Computed values

At the DFT (r2SCAN) level, the amorphous SiO2/largely crystalline HfO2 stack with an Sn–Ge oxide layer, 75% Sn and 25% Ge (remark: a learned potential made the glass) shows a ΔV_T of 0.030 V, an increase in stack thickness of 2.745 angstrom and a formation energy E_f per cation (crystalline oxide reference) of 0.700 eV.